DFT results

| Formula | Space group | Method | Result |
|---|---|---|---|
| Sr2CaPd4Sn3 | P-4m2 | r²SCAN | NN Pd–Sn separation 2.64 angstrom; NN Ca–Pd separation 2.82 angstrom; NN Sr–Pd separation 3.46 angstrom |
| tetragonal PdPt3Sc2Si4 | P-4m2 | r²SCAN | NN Pt–Si separation 2.33 angstrom; NN Pd–Si separation 2.44 angstrom; NN Sc–Si separation 3.03 angstrom |
| TlLaI | R-3m | r2SCAN+rVV10 | dNN(Tl–Tl) 2.94 angstrom; NN Tl–La separation 3.18 angstrom; NN La–I separation 3.33 angstrom |
| tetragonal Ga5LaSc4 | P4/mmm | r²SCAN | NN Sc–Ga separation 2.88 angstrom; NN La–Ga separation 3.24 angstrom |